Simulation summary

We ran DFT (r2SCAN) on TiNb2Si6 (C222) and found that its magnitude of the Nb quadrupole coupling constant is 14.6 MHz and its highest NQR transition frequency for Nb is 2.36 MHz.